DFT results

Li4MnPu3Se8 (R-3m, No. 166)
functional: hybrid DFT (HSE06)
theoretical VBM–CBM gap: 0.0 eV

Sc4ZrNi (P4/mmm, No. 123)
functional: DFT (r2SCAN)
theoretical VBM–CBM gap: 0.0 eV

La4GeAsSe2 (P2/m, No. 10)
functional: hybrid DFT (HSE06)
theoretical VBM–CBM gap: 0.0 eV

Pb3Ge5 (Amm2, No. 38), under biaxial strain of +0.75% in the (010) plane
functional: SCAN
theoretical VBM–CBM gap: 0.0 eV

tetragonal spinel nickel rhodite
functional: DFT (r2SCAN)
theoretical VBM–CBM gap: 0.8 eV

NaCr2MoF8 (C2/m, No. 12)
functional: hybrid DFT (HSE06)
theoretical VBM–CBM gap: 3.4 eV

NbNiOs (P6_3/mmc, No. 194)
functional: DFT (r2SCAN)
theoretical VBM–CBM gap: 0.0 eV

ordered Mg0.5Zn0.5Se0.5S0.5 (P3m1, No. 156)
functional: DFT (r2SCAN)
theoretical VBM–CBM gap: 2.6 eV